Computed values

magnesium titanium nitride (MgTi₄N₅) (Immm) by r2SCAN+SOC → DOS near E_F (about ±0.2 eV) 0.314 states/eV per atom